Calculated properties

## LiScRhBi (space group #216)
r2SCAN meta-GGA results
net magnetic moment: 0.0 μB/atom

## ScNi₄Zn₂ (space group #136)
r2SCAN meta-GGA results
net magnetic moment: 0.0 μB/atom

## Rb₅NaSe₃ (space group #38)
r2SCAN+rVV10 results
net magnetic moment: 0.0 μB/atom

## RbTi(SO4)2 (space group C2/m)
r2SCAN meta-GGA results
net magnetic moment: 0.1 μB/atom

## Ca₂FeTcO₆ (space group #14)
r2SCAN meta-GGA results
net magnetic moment: 0.3 μB/atom

## 3R-TaSe₂
rev-vdW-DF2 results
net magnetic moment: 0.0 μB/atom

## CeCoSi₃ (space group #107)
r2SCAN meta-GGA results
net magnetic moment: 0.0 μB/atom

## TlPbSeCl (space group #123)
r2SCAN+rVV10 results
net magnetic moment: 0.0 μB/atom

## ThRu2 (space group Fd-3m)
r2SCAN meta-GGA results
remark: the magnetic order is undecided
net magnetic moment: 0.2 μB/atom

## LaY₂GaO₆ (space group #36)
r2SCANh results
net magnetic moment: 0.0 μB/atom

## ScNi2Sn (space group Fm-3m), on the lattice of ScPd2Sn
r2SCAN meta-GGA results
net magnetic moment: 0.0 μB/atom

## MnPa₂O₆ (space group #136)
r2SCAN+U results
net magnetic moment: 0.0 μB/atom